DFT results

CdMnSi (space group P4/nmm) by GGA-PBEsol (remark: not the ground state) => magnetic moment 1.64 μB per formula unit
MgAlSi (space group Pnma) by r²SCAN => magnetic moment 0.00 μB per formula unit